Computed values

Calculations on Ni10Re2O17 (P-3) with r²SCAN+U yield a bulk modulus of 54 GPa.
Calculations on tetragonal NbPdW (P4/nmm) with DFT (r2SCAN) yield an interband ε2 (3 eV) of 25 and an interband ε2 (5 eV) of 15.
With r²SCAN+rVV10, we obtain for monolayer MoSe2 on IrTe2 a unrelaxed work of separation of 0.343 J/m², a spacing of 3.378 Å, a work function of the contact of 5.082 eV and a change of vacuum level on adding the sheet of -0.287 eV.
Calculations on a (10-11) slab of trigonal Hf5K4O12 (P-3m1) with DFT (r2SCAN) yield a surface ionization energy of 4.87 eV.
Calculations on tetragonal Ag2Cu2S4Ti (I-42m) with DFT (r2SCAN) yield a largest shear thickness coupling k2 of 7.0 %, a largest clamped film e31f of 0.42 C/m² and a largest harvesting figure of 2.2 GPa.
Calculations on orthorhombic Al8MoRh2 (Immm) with DFT (r2SCAN) yield a resistivity times mean free path along worst axis of 118 ×10⁻¹⁶ Ω m² and a spin polarisation of current of 23 %.
Calculations on monoclinic Al10Ba3O20Ti (C2/m) with DFT (r2SCAN) yield an electron Frohlich coupling of 12.1 and a mean longitudinal polar phonon of 61 meV.
Calculations on WV (Pm-3m) with r²SCAN+rVV10 yield a volume of 14.3 Å³/atom.
With DD-RSH-CAM, we obtain for H_i in skippenite (Bi2Se2Te) (R-3m) (remark: further charges may be stable) a transition level above valence band (+1/-1) of 0.98 eV and a transition level below conduction band (+1/-1) of 0.10 eV.
With DFT (r2SCAN), we obtain for Ba12Sr3Mg (P4/mmm) a states at the Fermi level per eV per atom of its element (Ba 5d) of 0.96 and a states at the Fermi level per eV per atom of its element (Sr 4d) of 0.62.
With hybrid DFT (HSE06), we obtain for monoclinic CaGeSi (C2/m) a computed band gap of 0.00 eV.
With r²SCAN+rVV10, we obtain for monoclinic AsRhS4 (C2/m) a band centre from the valence band top (filled shells, S 3p) of -2.99 eV.